Simulation summary

Q: What does r2SCAN+U shifted to the HSE06 gap give for Co3Al2Si3O12 (space group Ia-3d)?
A: The refractive index at long wavelengths is 1.80, the electronic permittivity is 3.22, the refractive index at 589 nm is 1.82, the Abbe number is 54, the onset of direct absorption at 1 per μm is 5.05 eV and the calculated onset above band gap is 0.01 eV.

Q: What does Boltzmann equation in PET-MAD, on a structure that the potential relaxed and DFT didn't give for SiO₂ (space group C2/m) (temperature: 300)?
A: The share of the lattice thermal conductivity that is tunnelling between modes at 300 K by the Boltzmann equation in a learned potential is 20.00 %, the share of the heat-carrying phonons' scattering that is by four-phonon collisions at 300 K by the Boltzmann equation in a learned potential is 12.0 %, the free path beyond which half of the heat is carried at 300 K by the Boltzmann equation in a learned potential is 17.1 nm, the lattice thermal conductivity along a at 300 K by the Boltzmann equation in a learned potential is 4.34 W/(m K), the lattice thermal conductivity along b at 300 K by the Boltzmann equation in a learned potential is 3.16 W/(m K) and the lattice thermal conductivity along c at 300 K by the Boltzmann equation in a learned potential is 5.87 W/(m K).
Experiment gives SiO2 (quartz, P3121) a thermal conductivity of 10 W/(m K) (single crystal, along c, 300 K). Experiment gives SiO2 (α) a thermal conductivity of 6.8 W/(m K) (in the basal plane, 300 K).

Task: estimate the N12 result for TaRh₅ (space group P-62m).
Answer: density of states within about 0.2 eV of the Fermi level 1.272 states/eV per atom

Task: estimate the r2SCAN result for YSc₃Sb₃Te (space group Amm2).
Answer: density 5.586 g/cm³, mean distance to the nearest neighbour 2.937 Å, lattice constant a 4.220 Å, lattice constant b 11.96 Å, lattice constant c 8.443 Å and mean distance from Sc to its 6 nearest neighbours 2.968 Å

Task: estimate the TPSS result for ordered InP₀.₆₂₅Sb₀.₃₇₅ (space group Cm).
Answer: calculated gap between filled and empty levels 0.000 eV

Task: estimate the r2SCAN result for PrPdPb (space group P-62m).
Answer: shear modulus 36.4 GPa, Young's modulus 95.5 GPa, Poisson ratio 0.31, density 10.3 g/cm³, hydrostatic bulk modulus 84.5 GPa and universal anisotropy index 0.27

Q: What does r2SCAN give for Mg2Pd5SnSi2 (space group P4/mbm)?
A: The calculated band gap with spin-orbit coupling is 0.00 eV.

Q: What does r2SCAN give for La₂Cu₃GaGe₄ (space group P-4m2)?
A: The absorption of a small sphere in water (400 to 700 nm) is 13 μm²/μm³ and the absorption of a small sphere in water (700 to 1350 nm) is 5.0 μm²/μm³.

Q: What does HSE06+D3 give for MgS (space group F-43m)?
A: The calculated band gap is 4.73 eV.

Task: estimate the GW (G0W0 from r2SCAN) result for Bi_As in Be₂SnSiAs₄ (space group I-4) (x_Bi = 5%).
Answer: calculated widest gap near the Fermi level 1.231 eV and calculated gap between filled and empty levels 1.231 eV

Q: What does r2SCAN+U give for CsFe(SO₄)₂ (space group P-3) (at T = 300 K)?
A: The lattice thermal conductivity within one 100 nm grain (c) is 0.62 W/(m K).

Task: estimate the r2SCAN+rVV10 result for LiCSO3F3 (space group P21/c).
Answer: electrons per atom (filled shells, F 2p) 5.3 and band centre from the valence band top (filled shells, F 2p) -4.83 eV

Q: What does r2SCAN+rVV10 give for KCuPuSe₃ (space group Cmcm)?
A: The energy above hull is 0.0 meV/atom, the cohesive energy is 4.16 eV/atom, the density is 6.25 g/cm³ and the formation energy with spin-orbit coupling is -1.353 eV/atom.

Task: estimate the Meep, on r2SCAN result for tau-MnAl.
Answer: wire-grid extinction ratio at 365 nm 33.1 dB and wire-grid transmittance at 365 nm 65 %

Task: estimate the HSE06 + SOC result for positive charge carriers (holes) in ordered GeSe₀.₂S₀.₈ (space group C2/m).
Answer: highest power factor over relaxation time (300 K) 3.6 ×10¹⁰ W/(m K² s), highest power factor over relaxation time (600 K) 16 ×10¹⁰ W/(m K² s) and highest power factor over relaxation time (900 K) 43 ×10¹⁰ W/(m K² s)

Task: estimate the r2SCAN result for CaPtTeO₆ (space group P312).
Answer: powder d 1.43 pm/V, largest d with pump and harmonic polarised alike 2.07 pm/V and Miller ratio 0.042 pm/V

Q: What does r2SCAN give for MoCrNiRh (space group Pmmm)?
A: The electrons per atom (filled shells, Mo 4d) is 5.3, the band centre from the Fermi level (filled shells, Mo 4d) is -2.96 eV, the electrons per atom (filled shells, Cr 3d) is 5.0, the band centre from the Fermi level (filled shells, Cr 3d) is -2.15 eV, the electrons per atom (filled shells, Ni 3d) is 8.7 and the band centre from the Fermi level (filled shells, Ni 3d) is -2.28 eV.

Task: estimate the HSE06 result for FeRh₂S₄ (space group P-1) (+2% axial strain in the [001] direction).
Answer: net moment 0.00 μB/atom

Q: What does r2SCAN+rVV10 give for K₃NpTi₂Se₆ (space group C2/m)?
A: The magnetisation is 0.22 T.

Task: estimate the r2SCAN result for NaCaInF6 (space group P3).
Answer: mean electron mass 0.59 m_e

Task: estimate the r2SCAN+rVV10 result for Y₂O₂IBr (space group P4mm).
Answer: energy of formation -3.15 eV/atom

Q: What does HSE06 give for Co on Cu's site in Cu2InAlSe4 (space group I-42m)?
A: The transition level above valence band (+1/0) is 1.02 eV and the transition level below conduction band (+1/0) is 0.16 eV.

Task: estimate the r2SCAN result for Cd₄Al₆O₁₂S (space group I-43m).
Answer: bulk modulus 108 GPa

Task: estimate the HSE06 result for Al(AsF₆)F₂ (space group C2/m).
Answer: calculated least direct gap 7.83 eV and calculated band gap with spin-orbit coupling 7.83 eV

Task: estimate the r2SCAN result for PtAuBi (space group F-43m).
Answer: unscreened plasma energy of free electrons 6.25 eV, lowest plasmon 8.60 eV, plasmonic quality −ε1/ε2 at 633 nm 0.02, sunlight absorbed by an opaque piece 37 %, daylight through a 10 nm film 23 % and mean interband ε2 from 800 to 2500 nm 26

Task: estimate the r2SCAN result for Sr2Ag3Ga2 (space group Cmcm).
Answer: shear modulus 18.5 GPa, Young's modulus 49.3 GPa, Poisson ratio 0.33, density 6.27 g/cm³, hydrostatic bulk modulus 48.6 GPa and universal anisotropy index 1.2

Task: estimate the r2SCAN+rVV10 with HSE06 band edges result for a trigonal MgAl₂C₂ (0001)/cubic BaSnO₃ (100) heterostructure.
Answer: valence offset (film less substrate) 2.63 eV and conduction offset (film less substrate) 2.57 eV

Task: estimate the r2SCAN result for the (10-12) face of TbAuGe (space group P6₃mc) (a half layer of Au termination above Ge and 2 Tb and, on the other side, a half layer of Au termination above Ge).
Answer: mean surface energy 1.21 J/m² and mean tensile surface stress averaged over directions 0.8 N/m

Task: estimate the HSE06 result for Cu₄PtO₅ (space group P2/m).
Answer: sizes of the largest moments within atomic spheres (Cu) 0.72 μB and sizes of the largest moments within atomic spheres (O) 0.15 μB

Q: What does PBEsol give for Rb₂PdSSe (space group Imm2)?
A: The bulk modulus is 32 GPa.

Task: estimate the r2SCAN + SOC result for electron carriers in LiHoGe (space group P-62m) (remark: The undoped crystal's own electrons and holes change the coefficient by 10 μV/K or more up to 10²⁰ per cm³ at 300 K, up to 10²⁰ at 600 K and up to 10²⁰ at 900 K, and the second set's often at heavier doping and lower temperature too. Those values hang on the overlap, and on giving electrons and holes the same relaxation time. r2SCAN can close a real gap. In the DFT code and without spin-orbit coupling, HSE06 gives these bands no gap).
Answer: Seebeck coefficient at 600 K (doping 1e+18 per cm³) -33 μV/K, Seebeck coefficient at 600 K (doping 1e+19 per cm³) -36 μV/K, Seebeck coefficient at 600 K (doping 1e+20 per cm³) -57 μV/K and Seebeck coefficient at 600 K (doping 1e+21 per cm³) -27 μV/K

Task: estimate the r2SCAN+rVV10 result for PtIn₂Bi₂Se₂ (space group C2/m).
Answer: calculated band gap with spin-orbit coupling 0.00 eV